DFT results

Formula & Space group & Method & r2SCAN plasma frequency [eV] \\
\hline
rock-salt scandium antimonide & Fm$\bar{3}$m & the bands' velocities (r²SCAN, with PBEsol's spin-orbit correction) & 2.58 \\